| Formula | Space group | Method | Result |
|---|---|---|---|
| tetragonal SnSiGe$_{2}$ | P$\bar{4}$m2 | PET-MAD-S 1.6 (machine-learned potential) | cell volume 99.46 Å³; number of formula units Z 1 |
| MoTc2B4C | P3m1 | r²SCAN | cell volume V 74.64 Å³; number of atoms in the cell 8 |
| 2H-tungsten disulfide | P6$_{3}$/mmc | r²SCAN+D4 | conventional cell volume (6 atoms) 109.4 Å³ |
| tetragonal Nb-Zn-Sn compound NbZn$_{2}$Sn | P4/mmm | MS-B86bl | unit cell volume 67.93 Å³; number of formula units Z 1 |
| cubic double perovskite Ba$_{2}$LuBiO$_{6}$ | - | SCAN | unit cell volume (Z = 4) 620.6 Å³; volume per atom 15.51 Å³ |
| tetragonal zirconium niobium tungsten germanide ZrNbW$_{2}$Ge$_{2}$ | P4mm | TM | unit-cell volume 101.6 Å³; number of formula units Z 1 |
| M'-lutetium tantalate | P2/c | r²SCAN | volume of the conventional unit cell (12 atoms) 143.5 Å³; volume per atom 11.96 Å³ |
| monoclinic Ti-Ta-Mo compound TiTa$_{4}$Mo | C2/m | EAM (force field) | volume of the conventional unit cell 210.3 Å³; number of atoms in the cell 12 |